At the PET-MAD-S 1.6+D3(BJ) (machine-learned potential) level, LiAsCl₆ (R-3) shows a lowest zone-centre optic mode frequency (negative when imaginary) of 88.65 cm⁻¹.
At the GW (G0W0 from PBEsol) level, rock-salt CsF (Fm-3m) (-3% biaxial strain in the (001) plane) shows a calculated lowest direct band-gap energy E_dir of 8.469 eV.